{"compound": "Ni2Te3O8", "space_group": "C2/c", "method": "r2SCAN+U", "effective mass of holes at 2° to the c-axis [m₀]": 3.5, "hole eff. mass (b direction) [m₀]": 3.6, "hole effective mass at 2° from the normal to the bc plane [m₀]": 11}
{"compound": "C12H12BN8O4PbRe", "space_group": "P-1", "method": "r2SCAN+rVV10", "elastic modulus c24 [GPa]": -1.4, "elastic modulus c25 [GPa]": 1.7, "elastic modulus c26 [GPa]": 1.0, "elastic modulus c34 [GPa]": 1.4, "elastic modulus c35 [GPa]": 4.7, "elastic modulus c36 [GPa]": 1.3}
{"compound": "I41/amd Sn(100) on Fm-3m CaO(100)", "method": "r2SCAN+rVV10 with HSE06 band edges", "remark": "this method failed a lab check: a barrier's change between two metals on one substrate", "Schottky barrier to the conduction band [eV]": 2.51, "Schottky barrier to the valence band [eV]": 2.81}
{"compound": "Ca2PdCu3Ga4", "space_group": "P-4m2", "method": "r2SCAN meta-GGA", "shortest Cu–Ga distance [Å]": 2.44, "shortest Pd–Ga distance [Å]": 2.48, "shortest Ca–Cu distance [Å]": 3.14}
{"compound": "Ag2HgGeTe4", "space_group": "I-4", "method": "HSE06 + spin-orbit coupling", "intrinsic conductivity normalised by the relaxation time τ at 300 K [×10¹⁸ per Ω m s]": 0.0016, "intrinsic conductivity normalised by the relaxation time τ at 600 K [×10¹⁸ per Ω m s]": 0.10, "intrinsic conductivity normalised by the relaxation time τ at 900 K [×10¹⁸ per Ω m s]": 0.46}
{"compound": "CuAl5", "space_group": "P4/mmm", "method": "r2SCAN meta-GGA", "wavelength at the reflectance minimum [nm]": 650, "dip reflectivity R_dip [%]": 78}
{"compound": "Li4VBr6F", "space_group": "Cm", "method": "r2SCAN+U+rVV10", "magnetic moment [μB/atom]": 0.0}
{"compound": "Sr2V2O7", "space_group": "Cmcm", "system": "on the lattice of Sr2Ta2O7", "method": "r2SCAN meta-GGA", "average nearest-neighbor distance [Å]": 1.958, "average V-site bond length (6 nearest neighbors) [Å]": 1.954}
{"compound": "CsLiThO3", "space_group": "Cmcm", "method": "r2SCAN meta-GGA", "Vzz at the Cs nucleus [×10²¹ V/m²]": 8.77, "quadrupole asymmetry parameter for cesium": 0.36, "Cs quadrupolar coupling magnitude [MHz]": 0.727, "highest Cs NQR frequency [MHz]": 0.154, "Vzz at the Li nucleus [×10²¹ V/m²]": -0.182, "quadrupole asymmetry parameter for lithium": 0.61}
{"compound": "beta-thorium(IV) chloride", "system": "interstitial Th", "method": "r2SCAN+rVV10 with HSE06 band edges", "remark": "From another starting structure this defect rearranged the whole cell, so a lower form exists, its energies are upper limits, and its levels may be wrong", "ZPL (e⁻ capture at q = +4) [eV]": 2.85, "lattice relaxation energy for electron capture by the +4 charge state [eV]": 0.74, "avg. phonon energy (e⁻ capture at q = +4) [meV]": 22, "classical electron capture barrier ΔEb (initial charge +4) [eV]": 1.51, "luminescence band maximum for radiative capture of an electron by the defect with charge +4 [eV]": 2.11, "full width at half maximum of the emission band at 300 K for electron capture at charge +4 [eV]": 0.47}
{"compound": "TiVGa", "space_group": "P4/nmm", "method": "r2SCAN meta-GGA", "imaginary dielectric function ε2 (interband only) at 0.5 eV": 19, "imaginary dielectric function ε2 (interband only) at 0.75 eV": 30, "imaginary dielectric function ε2 (interband only) at 1 eV": 34, "imaginary dielectric function ε2 (interband only) at 1.25 eV": 34, "imaginary dielectric function ε2 (interband only) at 1.5 eV": 31, "imaginary dielectric function ε2 (interband only) at 2 eV": 27}
{"compound": "BaIrZn2Ge", "space_group": "P4/mmm", "method": "r2SCAN meta-GGA", "reflectance (λ = 450 nm) [%]": 41, "reflectance (λ = 550 nm) [%]": 38, "reflectance (λ = 633 nm) [%]": 36, "reflectance (λ = 650 nm) [%]": 37}
{"compound": "CsSnP", "space_group": "R3m", "method": "DFT (PBEsol)", "ΔEf [eV atom⁻¹]": -0.4}
{"compound": "WC-type molybdenum mononitride", "space_group": "P-6m2", "system": "substitutional Sc on the Mo site, 12.5% Sc", "method": "MS-B86bl", "electronic density of states near the Fermi level (within about 0.4 eV) [states/eV per atom]": 0.437}
{"compound": "Cu2MnSiSe4", "space_group": "I-42m", "method": "PET-OMat-S+D3(BJ) (machine-learned potential)", "lowest zone-center optical phonon frequency (negative if imaginary) [1/cm]": 51.55}
{"compound": "BaHgBe2F8", "space_group": "C2/m", "method": "r2SCAN meta-GGA", "conduction-band effective mass [m₀]": 1.20}